Calculated properties

At the r²SCAN level, orthorhombic BaAl<sub>2</sub>S<sub>4</sub> in Fddd, no. 70 shows a total magnetic moment of 0.00 μB per formula unit.

At the r²SCAN level, Ba2V2O7 in Cmcm shows a total magnetic moment of 0.00 μB per formula unit.

According to GGA-PBE, tetragonal ScZrGa<sub>2</sub> in I4<sub>1</sub>md, no. 109 has a total magnetic moment of 0.00 μB per formula unit.

According to r2SCAN+U, Mn2V4O9 in C2/c has a total magnetic moment of 16.00 μB per formula unit.

At the r²SCAN level, AgAl3O5 in P21/m shows a total magnetic moment of 0.00 μB per formula unit.

According to GGA-PBEsol, monoclinic Mn<sub>2</sub>AlSb in P2<sub>1</sub>, no. 4 (remark: another spin order may be lower) has a total magnetic moment of 4.26 μB per formula unit.

According to PBE0, tetragonal Sr<sub>3</sub>Cu<sub>2</sub>Sc<sub>2</sub>O<sub>5</sub>S<sub>2</sub> in I4/mmm, no. 139 has a total magnetic moment of 0.00 μB per formula unit.

At the r²SCAN level, hexagonal Pr<sub>3</sub>Lu<sub>3</sub>CrSbTe in P-62m, no. 189 (remark: 4f moments left out) shows a total magnetic moment of 0.00 μB per formula unit.